Compound & Space group & expt. & Theory & Remark & Result \\
\hline
BiAuS$_2$ & #166 & - & r2SCAN+rVV10 & - & ∂E$_g$/∂p 94.6 meV/GPa; calculated bandgap volume deformation potential α$_V$ -4.13 eV; calculated volume deformation potential of the minimum direct band gap -4.02 eV; bulk modulus 43.7 GPa \\
Ca$_2$BiVO$_6$ & #36 & - & DFT (r2SCAN) & - & ∂E$_g$/∂p -62.9 meV/GPa; calculated bandgap volume deformation potential α$_V$ 4.01 eV; calculated volume deformation potential of the minimum direct band gap 3.83 eV; bulk modulus 63.7 GPa \\
Al$_4$(P$_2$S$_6$)$_3$ & #5 & - & r2SCAN+rVV10 & - & ∂E$_g$/∂p -54.8 meV/GPa; calculated bandgap volume deformation potential α$_V$ 1.43 eV; bulk modulus 26.2 GPa \\
CaMg3Si4O12 & C2 & - & DFT (r2SCAN) & - & ∂E$_g$/∂p 55.8 meV/GPa; calculated bandgap volume deformation potential α$_V$ -5.28 eV; calculated volume deformation potential of the minimum direct band gap -5.69 eV; bulk modulus 94.6 GPa \\
Be$_3$(AsO$_4$)$_2$·2H$_2$O & #15 & - & DFT (r2SCAN) & - & ∂E$_g$/∂p 59.9 meV/GPa; calculated bandgap volume deformation potential α$_V$ -2.45 eV; calculated volume deformation potential of the minimum direct band gap -2.45 eV; bulk modulus 40.9 GPa \\
Ba$_4$GeSi & #166 & - & DFT (r2SCAN) & - & ∂E$_g$/∂p -37.7 meV/GPa; calculated bandgap volume deformation potential α$_V$ 0.84 eV; calculated volume deformation potential of the minimum direct band gap 0.84 eV; bulk modulus 22.3 GPa \\
RbCu$_2$I$_3$ & #63 & - & r2SCAN+rVV10 & - & ∂E$_g$/∂p 140 meV/GPa; calculated bandgap volume deformation potential α$_V$ -2.26 eV; calculated volume deformation potential of the minimum direct band gap -2.26 eV; bulk modulus 16.1 GPa \\
NbSeI3 & C2/c & - & r2SCAN+rVV10 & - & ∂E$_g$/∂p -43.5 meV/GPa; calculated bandgap volume deformation potential α$_V$ 0.69 eV; calculated volume deformation potential of the minimum direct band gap 1.02 eV; bulk modulus 15.8 GPa \\
Sr$_2$YAsO$_6$ & #225 & - & DFT (r2SCAN) & - & ∂E$_g$/∂p 63.2 meV/GPa; calculated bandgap volume deformation potential α$_V$ -10.1 eV; bulk modulus 159 GPa \\
Na$_2$HTeSO$_5$F$_3$ & #14 & - & DFT (r2SCAN) & - & ∂E$_g$/∂p 23.3 meV/GPa; calculated bandgap volume deformation potential α$_V$ -0.78 eV; calculated volume deformation potential of the minimum direct band gap -0.74 eV; bulk modulus 33.5 GPa \\
Sr$_4$Nb$_2$O$_9$ & #2 & - & DFT (r2SCAN) & - & ∂E$_g$/∂p -20.4 meV/GPa; calculated bandgap volume deformation potential α$_V$ 2.37 eV; bulk modulus 116 GPa \\
Lu$_7$YO$_{12}$ & #24 & - & DFT (r2SCAN) & - & ∂E$_g$/∂p 14.3 meV/GPa; calculated bandgap volume deformation potential α$_V$ -2.30 eV; calculated volume deformation potential of the minimum direct band gap -2.30 eV; bulk modulus 161 GPa \\
In$_2$TiF$_8$ & #12 & - & r2SCAN+U+rVV10 & - & ∂E$_g$/∂p -9.0 meV/GPa; calculated bandgap volume deformation potential α$_V$ 0.37 eV; calculated volume deformation potential of the minimum direct band gap -0.53 eV; bulk modulus 41.5 GPa \\
CsNdS2 & R-3m & - & r2SCAN+rVV10 & 4f levels left out & ∂E$_g$/∂p -40.2 meV/GPa; calculated bandgap volume deformation potential α$_V$ 1.78 eV; calculated volume deformation potential of the minimum direct band gap 1.84 eV; bulk modulus 44.2 GPa \\
euclase (BeAlSiO$_4$(OH)) & - & bulk modulus = 159 GPa (euclase, single crystal, isothermal, pressure derivative assumed 4, static compression) & DFT (r2SCAN) & - & ∂E$_g$/∂p 46.2 meV/GPa; calculated bandgap volume deformation potential α$_V$ -7.22 eV; calculated volume deformation potential of the minimum direct band gap -7.28 eV; bulk modulus 156 GPa \\
AuHfF$_6$ & #139 & - & DFT (r2SCAN) & - & ∂E$_g$/∂p -30.0 meV/GPa; calculated bandgap volume deformation potential α$_V$ 2.02 eV; calculated volume deformation potential of the minimum direct band gap 1.80 eV; relative change in magnetic moment per unit volumetric strain, (dM/M)/(dV/V) -0.04; bulk modulus 67.3 GPa \\